First-principles data

Q: What does r²SCAN give for a neutral missing Te atom (v(Te)) in InGeTe (R3̄m, No. 166) (in the tellurium-rich limit)?
A: The defect formation enthalpy ΔHf is 1.94 eV.